{"compound": "Ca2CuGa3", "space_group": "Pmm2", "method": "DFT (r2SCAN)", "unscreened plasma energy of the conduction electrons [eV]": 5.52, "smallest eigenvalue of the unscreened plasma frequency tensor [eV]": 4.11, "position of the lowest plasmon resonance [eV]": 12.75, "plasmonic quality factor −ε1/ε2 at 633 nm": 0.27, "opaque-surface solar absorptance α_sol [%]": 35, "visible transmittance T_vis at a film thickness of 10 nm [%]": 32}
{"compound": "hexagonal BaMn3As3", "space_group": "P6_3/m", "method": "DFT (r2SCAN)", "4p orbital population per As atom (occupied states)": 4.2, "centroid of the occupied As 4p PDOS (EF = 0) [eV]": -2.94}
{"compound": "WMoSSe3", "space_group": "P3m1", "method": "rev-vdW-DF2", "volume per atom [Å³ per atom]": 20}
{"compound": "rhombohedral BiScGe2Te6", "space_group": "R3", "system": "temperature: 600, bands: hse06, carriers: electrons, doping: 19", "method": "strained cells' levels (r²SCAN, without spin-orbit coupling)", "electron DP constant [eV]": 0.4}
{"compound": "cubic Ni2Au", "space_group": "Fd-3m", "method": "DFT (r2SCAN)", "ε″ (interband, 3 eV)": 12, "ε″ (interband, 5 eV)": 4.8}
{"compound": "tetragonal V2AuGa", "space_group": "P4/mmm", "method": "DFT (r2SCAN)", "total DOS at the Fermi energy calculated with SOC [per eV per atom]": 0.35}
{"compound": "orthorhombic RbAu2PSe4", "space_group": "I222", "method": "hybrid DFT (HSE06)", "computed direct band gap [eV]": 2.282, "hole effective mass mh* harmonically averaged over directions [m_0]": 0.663}
{"compound": "orthorhombic In3AlAs4", "space_group": "Cmmm", "method": "DFT (r2SCAN)", "volume per atom [Å³ per atom]": 22}
{"compound": "monoclinic chromium(III) sulphate (Cr2(SO4)3)", "space_group": "P2_1/c", "method": "hybrid DFT (HSE06)", "computed band gap Eg [eV]": 4.8}
{"compound": "monoclinic SrPbHgO2Cl2", "space_group": "Cm", "method": "DFT (r2SCAN)", "elastic stiffness constant C46 [GPa]": -2.1}
{"compound": "cubic GaN(110) with a CaCN2(01-12) overlayer", "method": "r²SCAN+rVV10", "ideal work of separation [J/m²]": 1.01, "d_min (film–substrate) [Å]": 2.03, "potential step due to the interface dipole [eV]": -1.67}
{"compound": "chalcopyrite CdGeP2", "space_group": "I-42d", "system": "interstitial H, in the growth that favours it most", "method": "r²SCAN with HSE06 band edges", "remark": "further charges may be stable", "formation energy with the Fermi level at midgap [eV]": 1.48}
{"compound": "monoclinic C15H13F", "space_group": "Cc", "system": "O at the F position, Δμ from equilibrium with the host's decomposition products", "method": "r²SCAN+rVV10 with HSE06 band edges", "remark": "further charges may be stable", "formation energy at the VBM for charge state 0 [eV]": 1.03, "formation energy at the VBM for charge state -1 [eV]": 3.53}
{"compound": "triclinic selenium disulphide (SeS2)", "space_group": "P1", "method": "r²SCAN+rVV10", "enthalpy of formation [eV/atom]": 0.0}
{"compound": "ScSbTe", "space_group": "Pnma", "method": "r²SCAN+rVV10", "density ρ [g cm⁻³]": 6.47, "ΔE vs. competing phases [meV per atom]": 65, "cohesive energy per atom [eV/atom]": 4.16}
{"compound": "orthorhombic Sr2TaN3", "space_group": "Cmcm", "method": "hybrid DFT (HSE06)", "computed smallest direct gap [eV]": 1.79, "computed Eg (with SOC) [eV]": 1.79, "computed spin-orbit-corrected direct band-gap energy [eV]": 1.79}